We ran r2SCAN+rVV10 on the 121Sb Mössbauer spectrum of BaSbI (Cmcm) and found that its Sb isomer shift relative to InSb is -1.33 mm/s, its e²qQ for Sb is 23.62 mm/s and its main component V$_{zz}$ of the EFG tensor at Sb is -53.9 ×10²¹ V/m². When the 121Sb Mössbauer resonance in trigonal YMg$_2$Sb$_2$ (P$\bar{3}$m1, trigonal) is calculated with r2SCAN+rVV10, the Sb isomer shift relative to InSb is 1.78 mm/s, the e²qQ for Sb is 0.38 mm/s, the main component V$_{zz}$ of the EFG tensor at Sb is -0.87 ×10²¹ V/m² and the EFG asymmetry parameter η at the Sb site is 0.00. We ran r2SCAN meta-GGA on the 121Sb Mössbauer resonance in tetragonal PdPtSb (P4/nmm, tetragonal) and found that its Sb isomer shift relative to InSb is 0.66 mm/s, its e²qQ for Sb is 4.72 mm/s, its main component V$_{zz}$ of the EFG tensor at Sb is -10.8 ×10²¹ V/m² and its EFG asymmetry parameter η at the Sb site is 0.00. We ran r2SCAN meta-GGA on the 121Sb Mössbauer resonance in orthorhombic MnHfSb$_2$O$_8$ (Cmmm, orthorhombic) and found that its Sb isomer shift relative to InSb is 7.63 mm/s, its e²qQ for Sb is -5.31 mm/s, its main component V$_{zz}$ of the EFG tensor at Sb is 12.1 ×10²¹ V/m² and its EFG asymmetry parameter η at the Sb site is 0.91. We ran r2SCAN meta-GGA on the 121Sb Mössbauer resonance in tetragonal LaNi$_2$SbAs (P4/nmm, tetragonal) and found that its Sb isomer shift relative to InSb is 2.14 mm/s, its e²qQ for Sb is -1.63 mm/s, its main component V$_{zz}$ of the EFG tensor at Sb is 3.71 ×10²¹ V/m² and its EFG asymmetry parameter η at the Sb site is 0.00. When the 121Sb Mössbauer spectrum of Ca3Ag3Sb2As (P-62m) is calculated with r2SCAN meta-GGA, the Sb isomer shift relative to InSb is 1.42 mm/s, the e²qQ for Sb is 7.64 mm/s, the main component V$_{zz}$ of the EFG tensor at Sb is -17.4 ×10²¹ V/m² and the EFG asymmetry parameter η at the Sb site is 0.00. We ran r2SCAN meta-GGA on the 121Sb Mössbauer resonance in tetragonal La$_2$Ni$_2$Sb (P4/mbm, tetragonal) and found that its Sb isomer shift relative to InSb is 1.22 mm/s, its e²qQ for Sb is 8.58 mm/s, its main component V$_{zz}$ of the EFG tensor at Sb is -19.6 ×10²¹ V/m² and its EFG asymmetry parameter η at the Sb site is 0.00. We ran r2SCAN meta-GGA on the 121Sb Mössbauer spectrum of CsV2SbO8 (P-3) and found that its Sb isomer shift relative to InSb is 9.08 mm/s, its e²qQ for Sb is 0.19 mm/s, its main component V$_{zz}$ of the EFG tensor at Sb is -0.44 ×10²¹ V/m² and its EFG asymmetry parameter η at the Sb site is 0.00. When the 121Sb Mössbauer resonance in orthorhombic Cu$_5$Sb$_2$ (Ibam, orthorhombic) is calculated with r2SCAN meta-GGA, the Sb isomer shift relative to InSb is 0.02 mm/s, the e²qQ for Sb is 1.18 mm/s, the main component V$_{zz}$ of the EFG tensor at Sb is -2.69 ×10²¹ V/m² and the EFG asymmetry parameter η at the Sb site is 0.80. When the 121Sb Mössbauer resonance in monoclinic Cs$_2$TlSbBr$_6$ (P2$_1$/c, monoclinic) is calculated with r2SCAN+rVV10, the Sb isomer shift relative to InSb is -9.51 mm/s, the e²qQ for Sb is -0.24 mm/s, the main component V$_{zz}$ of the EFG tensor at Sb is 0.55 ×10²¹ V/m² and the EFG asymmetry parameter η at the Sb site is 0.77. When the 121Sb Mössbauer spectrum of SrLa2SbN (P4/mmm) is calculated with r2SCAN+rVV10, the Sb isomer shift relative to InSb is 1.64 mm/s, the e²qQ for Sb is -0.46 mm/s, the main component V$_{zz}$ of the EFG tensor at Sb is 1.06 ×10²¹ V/m² and the EFG asymmetry parameter η at the Sb site is 0.00. We ran r2SCAN meta-GGA on the 121Sb Mössbauer spectrum of CaRh2Sb2 (C2/m) and found that its Sb isomer shift relative to InSb is 1.01 mm/s, its e²qQ for Sb is -10.39 mm/s, its main component V$_{zz}$ of the EFG tensor at Sb is 23.7 ×10²¹ V/m² and its EFG asymmetry parameter η at the Sb site is 0.15. When the 121Sb Mössbauer resonance in orthorhombic EuSbO$_2$Br (Cmcm, orthorhombic) is calculated with r2SCAN meta-GGA, the Sb isomer shift relative to InSb is -3.67 mm/s, the e²qQ for Sb is 12.42 mm/s, the main component V$_{zz}$ of the EFG tensor at Sb is -28.3 ×10²¹ V/m² and the EFG asymmetry parameter η at the Sb site is 0.19. When the 121Sb Mössbauer resonance in monoclinic Li$_5$SbO$_5$ (C2/m, monoclinic) is calculated with r2SCAN meta-GGA, the Sb isomer shift relative to InSb is 8.34 mm/s, the e²qQ for Sb is -7.14 mm/s, the main component V$_{zz}$ of the EFG tensor at Sb is 16.3 ×10²¹ V/m² and the EFG asymmetry parameter η at the Sb site is 0.10. When the 121Sb Mössbauer resonance in tetragonal BaAu$_4$SnSb$_2$ (P4/mmm, tetragonal) is calculated with r2SCAN+rVV10, the Sb isomer shift relative to InSb is -0.36 mm/s, the e²qQ for Sb is -8.01 mm/s, the main component V$_{zz}$ of the EFG tensor at Sb is 18.3 ×10²¹ V/m² and the EFG asymmetry parameter η at the Sb site is 0.00. When the 121Sb Mössbauer resonance in tetragonal Pd$_7$InSb$_2$As$_2$ (I4/mmm, tetragonal) is calculated with r2SCAN meta-GGA, the Sb isomer shift relative to InSb is -1.66 mm/s, the e²qQ for Sb is 3.55 mm/s, the main component V$_{zz}$ of the EFG tensor at Sb is -8.11 ×10²¹ V/m² and the EFG asymmetry parameter η at the Sb site is 0.00.